First-principles data

Calculations on Ga4SbP3 (P63mc, no. 186) with r2SCAN meta-GGA yield an average volume per atom of 22.2 Å3/atom.
With r2SCAN+rVV10, we obtain for Ag(111) on TiO2(110) (rutile structure) a vertical distance across the interface of 2.02 angstrom.
Calculations on ZrNi3Zn2 (P-3m1, no. 164) with r2SCAN meta-GGA yield an average Zr Bader charge of 1.55 e, an average Ni Bader charge of -0.57 e and an average Zn Bader charge of 0.08 e.
With DFT (PBEsol), we obtain for Na2RaSiS4 (I-42m, no. 121) an average volume per atom of 24.7 Å3/atom.
Calculations on substitutional magnesium on the indium site (MgIn) in Ni3InSn2 (P6/mmm, no. 191) (1 in 6) with DFT (PBEsol) yield a density of states within about 0.4 eV of the Fermi energy of 0.430 states/eV per atom.
With Boltzmann equation in the hybrid HSE06, we obtain for CuZn2V2O8 (P-1, no. 2) a ratio of coherences' conductivity κ_C to total lattice thermal conductivity at room temperature (Boltzmann equation, HSE06) of 6.37 % and a HSE06 average phonon linewidth-to-frequency ratio at room temperature of 2.5 %.
Calculations on AgAl3 (Cmcm, no. 63) with DFT (PBEsol) yield an average volume per atom of 16.3 Å3/atom.
With r2SCAN meta-GGA, we obtain for SrPd2InGa (P4/nmm) a width of the energy range where the principal components of Re ε differ in sign of 0.00 eV and a mean ε2 over 800–2500 nm (interband only, no Drude term) of 39.